We ran GGA-PBEsol on zinc rhodium fluoride (ZnRhF6) in R-3 and found that its net magnetization is 0.12 μB/atom.